Computed values

ZnCd2S2Se (I4mm) | MACE-MPA-0 (machine-learned potential) | volume of the conventional unit cell (Z = 2): 247.9 Å³ | volume per atom: 20.66 Å³
Hf3As4 (C2/m) | PET-MAD-S 1.6 (machine-learned potential) | volume of the conventional unit cell (14 atoms): 300.4 Å³
NaLaSe2 (R-3m) | PBEsol+D3(BJ) | volume of the conventional unit cell (hexagonal axes): 313.5 Å³ | number of formula units Z: 3
MoIr2Co (I4/mmm) | DFT (r2SCAN) | volume of the conventional unit cell (Z = 2): 110.1 Å³ | volume per atom: 13.76 Å³
Cu2ZnSiSe4 (I-4) | DFT (LDA) | volume of the conventional unit cell (16 atoms): 323.8 Å³
Ag2Zn8Ga (C2/m) | PET-OMAD-S (machine-learned potential) | volume of the conventional unit cell: 323.9 Å³ | number of atoms in the cell: 22
half-Heusler FeVSb | PET-OMat-S (machine-learned potential) | volume of the conventional unit cell (Z = 4): 193.9 Å³
Ni2Sb2Te (P63mc) | DFT (r2SCAN) | volume of the conventional unit cell (Z = 2): 205.2 Å³
GaAg5Pd6 (Immm) | DFT (r2SCAN) | volume of the conventional unit cell (Z = 2): 379.4 Å³ | volume per atom: 15.81 Å³
cubic TiBaO3 | MACE-MPA-0 (a learned potential that was trained on PBE), at its own relaxed structure and not DFT's | volume of the conventional unit cell: 65.50 Å³ | number of formula units Z: 1
HfS2 (Pca21) | DFT-PBEsol | volume of the conventional unit cell (Z = 4): 230.2 Å³ | volume per atom: 19.18 Å³
WRuRhAl (P4mm) | DFT-PBEsol | volume of the conventional unit cell (4 atoms): 55.31 Å³
Nb2ReAu (P4/nmm) | DFT (r2SCAN) | volume of the conventional unit cell: 135.4 Å³ | number of atoms in the cell: 8
RhAgRbF6 (P312) | DFT (r2SCAN) | volume of the conventional unit cell: 170.2 Å³ | number of formula units Z: 1 | volume per atom: 18.91 Å³
HfSeS (P-3m1) | r2SCAN+rVV10 | volume of the conventional unit cell (Z = 4): 285.2 Å³
AlNi2NaO6 (P2/m) | r2SCAN+rVV10 | volume of the conventional unit cell (Z = 2): 214.8 Å³
NiCu3Co16Ti4 (P-43m) | EAM (force field) | volume of the conventional unit cell (Z = 1): 301.9 Å³
AgTiCo2 (Pmm2) | DFT-PBEsol | volume of the conventional unit cell: 52.50 Å³ | number of formula units Z: 1 | volume per atom: 13.13 Å³
Ni6Co2FeMn (P21/m) | MEAM (force field) | volume of the conventional unit cell: 224.6 Å³ | number of atoms in the cell: 20
Ag2NaAsO4 (I-42m) | hybrid DFT (HSE06) | volume of the conventional unit cell (Z = 2): 245.8 Å³
gray Se | r2SCAN0 | volume of the conventional unit cell (3 atoms): 92.55 Å³
In (I41/amd) | rev-vdW-DF2 | volume of the conventional unit cell (4 atoms): 114.0 Å³
pyrite-type GeN2 | DFT-PBEsol | volume of the conventional unit cell (12 atoms): 102.8 Å³
WZn2O4 (C2/c) | r2SCAN+U | volume of the conventional unit cell (28 atoms): 374.6 Å³